First-principles data

According to HSE06, Cd6Sn5As12 [#217] has a calculated Eg of 0.7 eV.